DFT results

## Te32Se31Ge23Sn14 glass
r²SCAN results
remark: a learned potential made the glass
static dielectric constant ε_0: 23.759

## amorphous Si84Mg16 oxide
r²SCAN results
remark: a learned potential made the glass
static dielectric constant ε_0: 4.542

## HfO2-doped ZnO glass (22 mol% HfO2)
r²SCAN results
remark: a learned potential made the glass
static dielectric constant ε_0: 15.806

## SnO2-ZnO-WO3 glass (molar ratio 56:29:15)
r²SCAN results
remark: a learned potential made the glass
static dielectric constant ε_0: 14.2

## Zr0.73Hf0.27O1.31N0.46 glass
r²SCAN results
remark: a learned potential made the glass
static dielectric constant ε_0: 25.762

## Se52Ge26As17Ga5 glass
r²SCAN results
remark: a learned potential made the glass
static dielectric constant ε_0: 13.845

## amorphous In45Sn40W15 oxide
r²SCAN results
remark: a learned potential made the glass
static dielectric constant ε_0: 15.520

## SiO2-B2O3-GeO2 glass (molar ratio 67.8:11.1:21.1)
r²SCAN results
remark: a learned potential made the glass
static dielectric constant ε_0: 4.012

## La2O3-SrO glass (molar ratio 52.7:47.3)
r²SCAN results
remark: a learned potential made the glass
static dielectric constant ε_0: 21.943

## La2O3/Sc2O3-doped HfO2 glass (5.5 mol% La2O3 and 3.8 mol% Sc2O3)
r²SCAN results
remark: a learned potential made the glass
static dielectric constant ε_0: 18.837

## HfO2-ZrO2-Al2O3 glass (molar ratio 55:39.2:5.8)
r²SCAN results
remark: a learned potential made the glass
static dielectric constant ε_0: 21.453

## As40Te31Ge29 glass
r²SCAN results
remark: a learned potential made the glass
static dielectric constant ε_0: 20.628

## Si0.59Ca0.41O0.85N0.5 glass
r²SCAN results
remark: a learned potential made the glass
static dielectric constant ε_0: 10.968

## GeO2-TiO2-SiO2 glass (36 mol% TiO2 and 27 mol% SiO2, balance GeO2)
r²SCAN results
remark: a learned potential made the glass
static dielectric constant ε_0: 8.770

## SnO2-ZnO-In2O3 glass (37.6 mol% ZnO and 17.6 mol% In2O3, balance SnO2)
r²SCAN results
remark: a learned potential made the glass
static dielectric constant ε_0: 15.459

## Te68Si25Sb7 glass
r²SCAN results
remark: a learned potential made the glass
static dielectric constant ε_0: 15.222

## In0.84W0.16O1.74 glass
r²SCAN results
remark: a learned potential made the glass
static dielectric constant ε_0: 18.449

## SnO2-GeO2-In2O3 glass (molar ratio 62.4:30.1:7.5)
r²SCAN results
remark: a learned potential made the glass
static dielectric constant ε_0: 13.5

## amorphous Si66Ba18Al16 oxynitride with 59% N
r²SCAN results
remark: a learned potential made the glass
static dielectric constant ε_0: 9.74

## amorphous Si59Al32Ti9 oxide
r²SCAN results
remark: a learned potential made the glass
static dielectric constant ε_0: 5.736

## amorphous Zn64Sn36 oxide
r²SCAN results
remark: a learned potential made the glass
static dielectric constant ε_0: 14.848

## amorphous Hf73Ti27 oxide
r²SCAN results
remark: a learned potential made the glass
static dielectric constant ε_0: 21.197

## Al0.6Hf0.4O1.03N0.44 glass
r²SCAN results
remark: a learned potential made the glass
static dielectric constant ε_0: 13.744

## HfO2-Al2O3-SiO2-TiO2 glass (molar ratio 62.9:14.3:14.9:8)
r²SCAN results
remark: a learned potential made the glass
static dielectric constant ε_0: 14.728

## ZnO-SnO2-In2O3-WO3 glass (molar ratio 50.3:25.1:9.3:15.3)
r²SCAN results
remark: a learned potential made the glass
static dielectric constant ε_0: 15.2

## HfO2-Al2O3-Y2O3 glass (molar ratio 78:15.2:6.7)
r²SCAN results
remark: a learned potential made the glass
static dielectric constant ε_0: 17.007

## SiO0.2N1.2 glass
r²SCAN results
remark: a learned potential made the glass
static dielectric constant ε_0: 8.15

## SnO2-Ga2O3 glass (molar ratio 78.8:21.2)
r²SCAN results
remark: a learned potential made the glass
static dielectric constant ε_0: 15.0

## Ta2O5-SrO-MgO glass (20.2 mol% SrO and 11.8 mol% MgO, balance Ta2O5)
r²SCAN results
remark: a learned potential made the glass
static dielectric constant ε_0: 18.5

## In0.77Sn0.17Ga0.06O1.585 glass
r²SCAN results
remark: a learned potential made the glass
static dielectric constant ε_0: 17.172

## La2O3-SiO2-Al2O3 glass (molar ratio 28.7:52.9:18.4)
r²SCAN results
remark: a learned potential made the glass
static dielectric constant ε_0: 12.783

## La2O3-Sc2O3 glass (32 mol% Sc2O3, balance La2O3)
r²SCAN results
remark: a learned potential made the glass
static dielectric constant ε_0: 24.637